Simulation summary

Y$_2$CS (space group R-3m) by QSGW => minimum vertical gap E$_g$,dir in qsGW 0.96 eV